DFT results

| Crystal | Space group | Case | Functional | Remark | Result | lab value |
|---|---|---|---|---|---|---|
| rock-salt sodium bromide | - | using the r2SCAN-rVV10 relaxed structure | QSGW with the vertex | - | theoretical E_gap 7.4 eV | band gap = 7.7 eV (single crystal) |
| SrBi2Ta2O9 (strontium bismuth tantalate) | No. 41 | - | DFT (r2SCAN) | - | orientationally averaged clamped-ion permittivity 5.11 | SrBi2Ta2O9 (Cmc21): electronic permittivity = 5.3 |
| CdMn5Br12 | No. 12 | - | r2SCAN+U+rVV10 | - | electron effective mass 1.70 mₑ | - |
| Hf4CoGa3 | No. 25 | - | DFT (r2SCAN) | - | stiffness coefficient c44 80.8 GPa; stiffness coefficient c55 76.4 GPa; stiffness coefficient c66 135 GPa | - |
| Sr2Ir2Zn3 | No. 12 | - | DFT (r2SCAN) | - | Im ε_inter at ħω = 3 eV 7.7; Im ε_inter at ħω = 5 eV 4.2 | - |
| Hf2Cr3Ir | No. 194 | - | DFT (r2SCAN) | metallic, and in good metals electrons carry most of the heat | Pugh ratio (K/G) 1.73; longitudinal speed of sound 4.49 km/s; transverse sound velocity 2.56 km/s; average sound velocity 2.85 km/s; T_Debye 338 K; glass limit of κ_lat 0.85 W m⁻¹ K⁻¹ | - |
| Li4Cr3V3W2O16 | No. 1 | - | r2SCAN+U | - | per-atom electron population of the occupied Cr(3d) states 4.1; occupied Cr 3d band centre relative to the VBM -3.21 eV; per-atom electron population of the occupied V(3d) states 3.1; occupied V 3d band centre relative to the VBM -2.52 eV; per-atom electron population of the occupied W(5d) states 3.2; occupied W 5d band centre relative to the VBM -5.40 eV | - |
| SrYRu2Si2 | No. 99 | - | DFT (r2SCAN) | - | mean Bader basin volume V_Bader of Sr 21.2 Å³; mean Bader basin volume V_Bader of Y 20.4 Å³; mean Bader basin volume V_Bader of Ru 19.8 Å³; mean Bader basin volume V_Bader of Si 23.8 Å³ | - |
| MgCrN2 | No. 33 | - | hybrid DFT (HSE06) | - | theoretical E_gap 0.8 eV | - |
| MgCd4Te5 | No. 119 | - | optB88-vdW | - | electron effective mass 0.08 mₑ | - |
| Bi2Ga4O9 | Pbam | Bi and Ga on each other's sites, charge: 0 | DFT (r2SCAN) | - | close anti-site pair energy 2.19 eV | - |
| K2AuAs | No. 63 | - | DFT (r2SCAN) | - | softest optical mode frequency at q = 0 (negative if unstable) 43.08 cm-1 | - |
| Y3Zn4Ga4 | No. 71 | - | DFT (r2SCAN) | - | Im ε_inter at ħω = 0.5 eV 70; Im ε_inter at ħω = 0.75 eV 43; Im ε_inter at ħω = 1 eV 29; Im ε_inter at ħω = 1.25 eV 21; Im ε_inter at ħω = 1.5 eV 18; Im ε_inter at ħω = 2 eV 12 | - |
| PbRuO3 | No. 62 | 2 GPa | PET-OMat-S (machine-learned potential) | - | atomic volume 12 Å³/atom | - |
| K3Mg2US6 | No. 12 | - | DFT (r2SCAN) | - | size of the spin moment per uranium atom with spin-orbit interaction included 1.10 Bohr magnetons; total spin mag. moment incl. SO coupling 0.93 μB per formula unit | - |
| CdSc2O4 | No. 227 | - | r2SCANh | - | atomic volume 13 Å³/atom | - |
| LaBi2As | No. 12 | - | HISS | - | DOS near EF (about ±0.4 eV) 0.483 states/eV per atom | - |
| V5B2As | No. 140 | - | DFT (r2SCAN) | - | ΔEf -0.8 eV per atom | - |
| RaLa2Fe2O7 | No. 139 | - | r2SCAN+U | - | size of the spin moment per iron atom with spin-orbit interaction included 3.89 Bohr magnetons | - |
| La4CNCl2 | P2/m | - | DFT (r2SCAN) | - | per-atom electron population of the occupied N(2p) states 3.9; normalized first moment of the occupied N 2p projected density of states about EF -3.17 eV; per-atom electron population of the occupied Cl(3p) states 5.3; normalized first moment of the occupied Cl 3p projected density of states about EF -6.59 eV | - |
| Sb1.533As0.467Te3 | No. 166 | random substitutional alloy | r2SCAN+rVV10 | - | ΔH_mix 6.3 meV/atom; regular-solution interaction parameter 0.089 eV per shared site; theoretical density 6.28 g/cm^3; (V − V_Vegard)/V_Vegard 0.6 % | - |
| OsBr4 (osmium tetrabromide) | No. 61 | (001) surface plane, top layer 2 Br, then Os | r2SCAN+rVV10 | - | E_surf 0.1 J/m² | - |
| AgCoPaO4 | Imma | - | r2SCAN+U | - | paramagnetic Curie–Weiss temperature -17 K | - |
| crystalline Mo3HfC4 on top of amorphous ZrO2, interfacial oxygen 2 nm⁻² | - | - | DFT (r2SCAN) | a learned potential made the glass; this method failed its lab check | effective gate work function φm,eff 3.869 eV | - |